Simulation summary

crystal  symmetry  functional  calculated least direct gap [eV]  calculated band gap with spin-orbit coupling [eV]
C5H5Cl2N3  Iba2  HSE06 hybrid DFT  3.82  3.66